We ran SCAN on NiFe₂W [P4/mmm] (at 7.5 GPa) and found that its average DOS within approximately ±0.2 eV of the Fermi level is 0.458 states/eV per atom, its mean Fermi velocity ⟨vF⟩ is 3.997 10⁵ m/s, its spin polarization near EF is -58.02 % and its largest on-site spin moment is 1.572 μB.
When Ta2NbWC3 [R3m] is calculated with SCAN, the average DOS within approximately ±0.2 eV of the Fermi level is 0.339 states/eV per atom.
When Mo₄RuNb [P3m1] is calculated with HSE06 hybrid DFT, the average DOS within approximately ±0.2 eV of the Fermi level is 0.572 states/eV per atom.
When Ag₂Au₅Mn [I4/mmm] is calculated with vdW-DF-C09, the average DOS within approximately ±0.2 eV of the Fermi level is 0.313 states/eV per atom, the spin polarization near EF is -12.25 % and the largest on-site spin moment is 3.998 μB.
We ran r2SCAN meta-GGA on Nb2Mo3Al [R-3m] and found that its average DOS within approximately ±0.2 eV of the Fermi level is 0.444 states/eV per atom, its in-plane Drude plasma frequency is 4.460 eV, its orientationally averaged ρλ figure of merit is 14.33 10⁻¹⁶ Ω m², its basal-plane ρλ is 13.30 10⁻¹⁶ Ω m² and its bulk resistivity × MFP, c direction is 16.98 10⁻¹⁶ Ω m².
We ran OFR2 on Nb4Cr [I4/m] and found that its average DOS within approximately ±0.2 eV of the Fermi level is 1.251 states/eV per atom.
We ran DFT-LDA on Al₅Ni₄Co [P3m1] (-2.4% biaxial strain in the (0001) plane) and found that its average DOS within approximately ±0.2 eV of the Fermi level is 0.703 states/eV per atom, its spin polarization near EF is -18.63 %, its largest on-site spin moment is 0.856 μB, its total energy per atom referenced to zero strain is 13.29 meV atom⁻¹ and its average in-plane normal stress (+ tensile, − compressive) is -7.614 GPa.
When V₂NbSi [Ama2] (-0.5% biaxial strain in the (100) plane) is calculated with HSE06 hybrid DFT, the average DOS within approximately ±0.2 eV of the Fermi level is 0.698 states/eV per atom, the total energy per atom referenced to zero strain is 0.829 meV atom⁻¹ and the average in-plane normal stress (+ tensile, − compressive) is -2.001 GPa.